1. YAgAl₂ (space group #63): DFT (r2SCAN) reflectance (450 nm) 54 %, reflectance (550 nm) 57 %, reflectance (633 nm) 57 %, reflectance (650 nm) 57 %